Simulation summary

CaAu<sub>2</sub>SnGe (P4/nmm) by r2SCAN meta-GGA → V/N 22 Å3/atom
Al2In2N2PAs (Pmm2), +1% biaxial strain in the (100) plane by TM → V/N 18 Å3/atom
Y<sub>2</sub>GaPb<sub>5</sub> (P4/mmm) by r2SCAN meta-GGA → V/N 27 Å3/atom
AgBS<sub>2</sub> (C2/c) by DFT-LDA → V/N 18 Å3/atom
ordered Ga<sub>0.625</sub>Al<sub>0.375</sub>As (R3m), 25% unlike-species pairs, R3m ordering by r2SCAN meta-GGA → V/N 23 Å3/atom
PtCuAl<sub>6</sub> (P4/mmm), pressurized to 6 GPa by EAM (force field) → V/N 15 Å3/atom
Ti6PdPt (Pm-3) by HSE06 hybrid DFT → V/N 16 Å3/atom
Hf2SnSSe5 (Cm), +1% uniaxial strain along [010] by rVV10 → V/N 26 Å3/atom